DFT results

[HSE06] LaSnO (P4/nmm, #129): total magnetic moment = 0.00 μB/formula unit
[r²SCAN] Ba₂CoAs₂ (Ibam, #72): total spin moment = 0.00 μB per formula unit
[PBEsol+SOC] Pu₂Pt₂Ga (P4/mbm, #127) (remark: not the ground state): magnetic moment = 9.11 μB/formula unit
[HSE06] Ba₂HfO₄ (I4/mmm, #139): magnetic moment = 0.00 μB/formula unit
[r2SCAN+rVV10] NdScSi (I4/mmm, #139) (remark: 4f moments left out): magnetic moment per formula unit = 1.0 μB
[r²SCAN] Hf₂Zr₂O (C2/m, #12): magnetic moment per formula unit = 0.00 μB
[r²SCAN] CuVO3 (Cmcm): total spin moment = 2.0 μB/formula unit
[B3LYP] Ba₂GdInTe₅ (Cmc2₁, #36) (remark: in its own antiferromagnetic order): total magnetization per formula unit = 0.00 μ_B
[r2SCAN+U] In₃VO₆ (R3, #146): total magnetic moment = 0.00 μB per formula unit
[r²SCAN] RuSbAs (P21/c): magnetic moment per formula unit = 0.00 μB
[r²SCAN] SrNi₇Al₈ (P6₃/mmc, #194): total spin moment = 0.00 μB/formula unit
[PBE] CsCo₂S₂ (I4/mmm, #139): total spin moment per formula unit = 1.79 μB